trigonal AmLi4N4Zr (P-3m1, No. 164) by DFT-r2SCAN -> maximum local moment m_max 4.99 μB, volume magnetization μ0M 0.54 T, magnitude of the spin polarisation of the Fermi-level density of states 100 %, magnetic energy difference ΔE = E_other − EFM (lowest-energy other order) 0.0 meV per magnetic atom
orthorhombic FeSbTa (Pnma, No. 62) by DFT-r2SCAN -> maximum local moment m_max 1.87 μB, volume magnetization μ0M 0.00 T, magnitude of the spin polarisation of the Fermi-level density of states 0.0 %, magnetic energy difference ΔE = E_other − EFM (lowest-energy other order) -29 meV per magnetic atom